First-principles data

Crystal & Symmetry & Theory & Result \\
\hline
AgBiF4 & P4/mmm & r²SCAN shifted to the HSE06 gap & refractive index for 589 nm light polarised normal to the c axis 1.78; index of refraction for c-polarized light (589 nm) 1.77 \\
LiCrGeO4 & Imma & r²SCAN+U shifted to the HSE06 gap & index of refraction along a at a wavelength of 589 nm 1.92; refractive index n along [010] at λ = 589 nm 1.96; index of refraction for c-polarized light (589 nm) 1.94 \\
zincospiroffite (Zn$_{2}$Te$_{3}$O$_{8}$) & - & r²SCAN shifted to the HSE06 gap & index of refraction at 37° to the a-axis for a wavelength of 589 nm 2.00; refractive index n along [010] at λ = 589 nm 2.03; refractive index (589 nm, 27° from c) 2.16 \\
LaPdCrO$_{6}$ & #163 & r²SCAN shifted to the HSE06 gap & refractive index for 589 nm light polarised normal to the c axis 3.28; index of refraction for c-polarized light (589 nm) 3.00 \\